Computed values

| Compound | Symmetry | Method | Result |
|---|---|---|---|
| Te2SO7 | Pmn21 | r2SCAN+rVV10 and r2SCAN | mean polar LO phonon energy 52 meV |
| La<sub>2</sub>NiRhO<sub>6</sub> | No. 14 | r2SCAN+U | 4d-projected electron count per Rh site in the occupied bands 7.0; occupied Rh 4d band centre relative to the VBM -3.22 eV; 2p-projected electron count per O site in the occupied bands 4.9; occupied O 2p band centre relative to the VBM -3.13 eV |